First-principles data

calcium zirconium selenide (Ca₆ZrSe₈) (Fm-3m) by DFT (LDA) -> cell volume (60 atoms) 1521 Å³, volume per atom 25.35 Å³
ordered Hf₀.₅Ti₁.₅N (Imma) by optB88-vdW -> unit cell volume 315.8 Å³, number of atoms in the cell 24, volume per atom 13.16 Å³
ZnCd3At8 (P-3m1) by HSE06+D3 -> volume of the conventional unit cell (12 atoms) 465.0 Å³
LaI₂F (I4/m) by r2SCAN+rVV10 -> volume of the unit cell (Z = 8) 1174 Å³
ordered Sc₀.₅Ga₀.₅N (P-3m1) by PET-OMAD-S (machine-learned potential) -> cell volume (12 atoms) 123.4 Å³
ScFeIr₆ intermetallic (Fm-3m) by DFT (r2SCAN) -> conventional cell volume (32 atoms) 460.8 Å³
Ge₃P₄ (P-43m) by DFT (r2SCAN) -> volume of the unit cell (Z = 1) 142.7 Å³
half-Heusler NbCoSb by revTPSS -> unit-cell volume 206.9 Å³, number of formula units Z 4, volume per atom 17.24 Å³